[r2SCAN+rVV10] KZr2Se6 (space group Immm): volume of the conventional unit cell (Z = 2) = 440.5 Å³
[GGA-PBEsol] In6WO12 (space group R-3): volume of the conventional unit cell (hexagonal axes) = 704.6 Å³, number of atoms in the cell = 57
[r²SCAN] Sr2HoCu2GaO7 (space group Ima2): volume of the conventional unit cell = 668.2 Å³, number of atoms in the cell = 52
[SevenNet-0 (machine-learned potential)] Sc2AsS (space group R-3m): volume of the conventional unit cell (hexagonal axes) = 232.0 Å³, number of atoms in the cell = 12, volume per atom = 19.33 Å³
[PET-MAD-S 1.6+D3(BJ) (machine-learned potential)] LiClF2 (space group C2/m): volume of the conventional unit cell = 101.4 Å³, number of formula units Z = 2, volume per atom = 12.67 Å³
[r2SCAN+rVV10] 6H-BaFeO3: volume of the conventional unit cell (Z = 6) = 369.9 Å³, volume per atom = 12.33 Å³
[SOGGA] HfTiZrSn (space group P4mm): volume of the conventional unit cell (4 atoms) = 80.01 Å³
[SevenNet-0 (machine-learned potential)] Pd2NiTe6 (space group P-31m): volume of the conventional unit cell (9 atoms) = 226.2 Å³